First-principles data

Within DFT (r2SCAN), Ag2CdGeTe4 (I-4) is found to have a lattice thermal conductivity along a at 300 K by the Boltzmann equation in r2SCAN of 1.09 W/(m K), a lattice thermal conductivity along b at 300 K by the Boltzmann equation in r2SCAN of 1.09 W/(m K), a lattice thermal conductivity along c at 300 K by the Boltzmann equation in r2SCAN of 1.12 W/(m K), a free path beyond which half of the heat is carried at 300 K by the Boltzmann equation in r2SCAN of 61.1 nm, a mean lattice thermal conductivity with one isotope of each element at 300 K by the Boltzmann equation in r2SCAN of 1.11 W/(m K) and a share of the heat-carrying phonons' scattering that is by four-phonon collisions at 300 K by the Boltzmann equation in r2SCAN of 26.5 %.

Within DFT (r2SCAN), Li4Ta3NbO12 (R3) is found to have a lattice thermal conductivity along a at 300 K by the Boltzmann equation in r2SCAN of 4.28 W/(m K), a lattice thermal conductivity along b at 300 K by the Boltzmann equation in r2SCAN of 4.28 W/(m K), a lattice thermal conductivity along c at 300 K by the Boltzmann equation in r2SCAN of 5.20 W/(m K), a free path beyond which half of the heat is carried at 300 K by the Boltzmann equation in r2SCAN of 23.6 nm, a mean lattice thermal conductivity with one isotope of each element at 300 K by the Boltzmann equation in r2SCAN of 4.60 W/(m K) and a share of the heat-carrying phonons' scattering that is by four-phonon collisions at 300 K by the Boltzmann equation in r2SCAN of 6.2 %.

InAlSb2 (P-4m2) was studied in r2SCAN+rVV10, where its lattice thermal conductivity along a at 300 K by the Boltzmann equation in r2SCAN equals 17.39 W/(m K), its lattice thermal conductivity along b at 300 K by the Boltzmann equation in r2SCAN equals 17.39 W/(m K), its lattice thermal conductivity along c at 300 K by the Boltzmann equation in r2SCAN equals 13.75 W/(m K), its free path beyond which half of the heat is carried at 300 K by the Boltzmann equation in r2SCAN equals 233.4 nm, its mean lattice thermal conductivity with one isotope of each element at 300 K by the Boltzmann equation in r2SCAN equals 16.30 W/(m K) and its share of the heat-carrying phonons' scattering that is by four-phonon collisions at 300 K by the Boltzmann equation in r2SCAN equals 17.6 %.